formula & functional & result \\
\hline
cubic ZrN(100)/tetragonal CdZnTe$_2$(001) [zincblende (100)] interface & r²SCAN+rVV10 & shortest nearest-neighbour distance across the interface 2.06 Å; interfacial dipole shift -1.47 eV \\
hexagonal Tl(0001)/hexagonal Si$_3$N$_4$(10$\bar{1}$0) interface, fit 2 & r²SCAN+rVV10 & shortest nearest-neighbour distance across the interface 2.39 Å; interfacial dipole shift -2.16 eV \\
tetragonal MgGeP$_2$(001)/cubic CdS(100) interface & r²SCAN+rVV10 & smallest atom-to-atom distance between the two slabs 2.35 Å \\
cubic LaCd(100)/tetragonal FeGa$_3$(001) interface & r²SCAN+rVV10 & shortest nearest-neighbour distance across the interface 2.84 Å; interfacial dipole shift -1.50 eV \\
cubic LuMg(100)/tetragonal Cu$_2$ZnGeSe$_4$(001) interface & r²SCAN+rVV10 & shortest nearest-neighbour distance across the interface 2.66 Å; interfacial dipole shift -1.45 eV \\
cubic Ge(111)/trigonal CaZn$_2$As$_2$(0001) interface & r²SCAN+rVV10 & shortest nearest-neighbour distance across the interface 2.48 Å \\
hexagonal Ti$_5$Si$_3$(10$\bar{1}$0)/cubic AlSb(110) interface & r²SCAN+rVV10 & shortest nearest-neighbour distance across the interface 2.47 Å; interfacial dipole shift -0.89 eV \\
rhombohedral Sb(01$\bar{1}$5)/cubic AlAs(110) interface & r²SCAN+rVV10 & shortest nearest-neighbour distance across the interface 2.77 Å; interfacial dipole shift -0.619 eV \\
orthorhombic NiSi(001)/rhombohedral Ga$_2$O$_3$(01$\bar{1}$2) interface & r²SCAN+rVV10 & shortest nearest-neighbour distance across the interface 1.69 Å; interfacial dipole shift 0.11 eV \\
cubic Pt(100)/orthorhombic Bi$_2$SiO$_5$(100) interface, fit 3 & r²SCAN+rVV10 & shortest nearest-neighbour distance across the interface 2.02 Å; interfacial dipole shift 0.0382 eV \\
tetragonal InBi(001)/tetragonal LuVO$_4$(110) interface & r²SCAN+rVV10 & shortest nearest-neighbour distance across the interface 2.90 Å; interfacial dipole shift -0.62 eV \\
orthorhombic Mo$_2$C(010)/cubic GaN(110) interface & r²SCAN+rVV10 & shortest nearest-neighbour distance across the interface 2.06 Å; interfacial dipole shift -0.202 eV \\
I4/mmm NbGa3(001) on P-4m2 Ga2AsP(100) [zincblende (110)] & r²SCAN+rVV10 & shortest nearest-neighbour distance across the interface 2.57 Å; interfacial dipole shift -0.30 eV \\
Pm-3m HoRh(110) on Cmc21 ZrGeTe4(010) & r²SCAN+rVV10 & shortest nearest-neighbour distance across the interface 2.53 Å; interfacial dipole shift -0.556 eV \\
hexagonal Ti$_2$AlN(0001)/cubic Xe(111) interface & r²SCAN+rVV10 & shortest nearest-neighbour distance across the interface 4.07 Å; interfacial dipole shift 0.570 eV \\
tetragonal TiAl$_3$(112)/rhombohedral Bi$_2$GeTe$_4$(0001) interface & r²SCAN+rVV10 & shortest nearest-neighbour distance across the interface 2.76 Å \\